DFT results

At the DFT (r2SCAN) level, La<sub>3</sub>Ni<sub>3</sub>Ga<sub>2</sub> in #63 shows an intraband plasma frequency of 2.63 eV, a root-mean-square Fermi velocity of 2.79 ×10⁵ m/s, a resistivity–mean free path product (ρλ) of 21.3 ×10⁻¹⁶ Ω m², a minimum plasma frequency of 1.98 eV, a largest principal plasma frequency of 3.10 eV and a ρ<sub>0λ</sub> along the best axis of 16.0 ×10⁻¹⁶ Ω m².